Ag5Sn in R32, +3.6% biaxial strain in the (10-10) plane by PBEsol => softest optical mode frequency at q = 0 (negative if unstable) 47.89 1/cm
MoRh6Ga in P4/mmm by r²SCAN => calculated bandgap energy 0.00 eV
C30H26N12S2 in P-1 by r2SCAN+rVV10 => 2p-projected electron count per C site in the occupied bands 2.6, normalized first moment of the occupied C 2p projected density of states about the VBM -5.42 eV, 1s-projected electron count per H site in the occupied bands 0.7, normalized first moment of the occupied H 1s projected density of states about the VBM -6.00 eV, 2p-projected electron count per N site in the occupied bands 3.5, normalized first moment of the occupied N 2p projected density of states about the VBM -5.31 eV
HfTa3Co2 in Fmm2 by r²SCAN => bare plasma frequency ωpl 2.77 eV, √⟨v_F²⟩ 2.33 ×10⁵ m/s, bulk resistivity × electron mean free path 16.7 ×10⁻¹⁶ Ω m², minimum plasma energy ħω_p 2.62 eV, highest plasma frequency ωp in any direction 2.97 eV, figure of merit ρλ along the optimal transport axis 14.8 ×10⁻¹⁶ Ω m²
Sr4GeS5 in I4 by r2SCAN+rVV10 => energy above the ground-state hull 69 meV atom⁻¹, crystal binding energy relative to isolated atoms 4.73 eV atom⁻¹, ρ_calc 3.69 g cm⁻³
Pd5AgP (113) in P4/mmm by r²SCAN => E_surf 1.40 J m⁻²
SrBiCuS3 in Pnma by r²SCAN => DOS effective mass md* of the conduction band 1.5 m_0, conduction-band effective DOS at 300 K 4.6e+19 per cm³, energy separation between the two lowest conduction bands 0.00 eV, hole effective mass 1.8 m_0, DOS effective mass m*_DOS (holes) 2.0 m_0, NV (300 K) 7e+19 per cm³
rutile GeO2 in P42/mnm, Ga–As defect pair (Ga_{Ge}–As_{Ge}) by PBE0 => Eb for (As_{Ge}-Ga_{Ge})^{0} from As_{Ge}^{1+} + Ga_{Ge}^{1-} (> 0 is attractive) 0.48 eV
Ti3Cu2Zn in P4/mmm by r²SCAN => B0 130 GPa
HfSe4Br2Cl4 in P-1 by r2SCAN+rVV10 => EFG tensor eigenvalue Vzz for Hf -20.2 ×10²¹ V/m², quadrupole asymmetry parameter for hafnium 0.81, magnitude of the Hf quadrupole coupling constant 1644 MHz, highest zero-field quadrupole resonance frequency of the Hf nuclei 327 MHz, EFG tensor eigenvalue Vzz for Br 12.4 ×10²¹ V/m², quadrupole asymmetry parameter for bromine 0.95
La3RhPt2In3 in P-62m, (10-10) surface, 19.9 Å film by HSE06 => workfunction 2.99 eV
Bi3SbSe6 in P21/m by r2SCAN+D4 => shear modulus μ 10 GPa, elastic modulus 27 GPa
Ba2Pt6InSi in C2/m by r²SCAN => Ba 5d contribution to N(EF) in states per eV per Ba atom 0.16, Pt 5d contribution to N(EF) in states per eV per Pt atom 0.22, In 5s contribution to N(EF) in states per eV per In atom 0.071, In 5p contribution to N(EF) in states per eV per In atom 0.33, Si 3p contribution to N(EF) in states per eV per Si atom 0.33
ZnAlON in Pmc21 by r2SCAN with spin–orbit coupling => undoped electrical conductivity over relaxation time at 900 K 0.00044 ×10¹⁸ per Ω m s
Ga3Al3TeSe2S3 in P31m by HSE06+D3(BJ) => directional harmonic mean hole mass ⟨1/mh*⟩⁻¹ 0.429 m_0, Hill shear modulus 21.50 GPa, polycrystalline Young's modulus (Hill) 53.99 GPa, Γ-point frequency of the computational cell's topmost phonon branch 437.9 1/cm, enthalpy of mixing ΔH_mix from the P3m1 end members GaAlTeS and GaAlSeS -0.936 meV atom⁻¹, Poisson's ratio (Voigt–Reuss–Hill average) 0.256
PdNi4, (100) surface slab, slab thickness ca. 7 Å, Miller indices {211} in the underlying cubic lattice, Fe substitution at the outermost Ni positions by WC => density of states N(E) averaged over approximately EF ± 0.2 eV 1.262 states/eV per atom, spin polarization near the Fermi level -72.66 %, maximum atom-resolved spin moment 3.090 μ_B
Zr6FeGa2 in P-62m by r²SCAN => site magnetic moment (max.) 1.37 μ_B, saturation magnetisation μ_0M_s 0.00 T, absolute DOS spin polarization at EF 0.00 %, energetic preference for ferromagnetism over the lowest-lying alternative ordering -11 meV per magnetic atom
In6N4PAs in P3m1 by PET-OMAD-S (machine-learned potential) => Hill shear modulus 31.85 GPa, polycrystalline Young's modulus (Hill) 85.71 GPa, single-crystal elastic constant C11 130.0 GPa, single-crystal elastic constant C12 73.61 GPa, single-crystal elastic constant C13 65.89 GPa, single-crystal elastic constant C33 165.8 GPa
NaSnOF3 in Pnma by HSE06 => calculated bandgap energy 4.95 eV
Rh2CuGa in P4/mmm by r²SCAN => real part of the dielectric function at 633 nm -1.1, imaginary part of the dielectric constant at a wavelength of 633 nm 20
Ag3I2F in Cmcm by r2SCAN+rVV10 => effective mass of electrons 0.33 m_0
Pb6STe5 in P-3m1, Cu substituting for Pb (site 2 of 3), 1 in 24 by HSE06 (remark: doubtful: it includes the strain energy of another functional's geometry) => substitution energy E_sub 1.54 eV
Ba2Sr2Ca3 in P-1 by r²SCAN => elastic stiffness C24 -0.3 GPa, elastic stiffness C25 3.5 GPa, elastic stiffness C26 -2.2 GPa, elastic stiffness C34 0.2 GPa, elastic stiffness C35 -4.2 GPa, elastic stiffness C36 3.1 GPa
V2RhIr in Cmmm by r²SCAN => logarithmic volume derivative of the magnetic moment 9.46, bulk modulus 251 GPa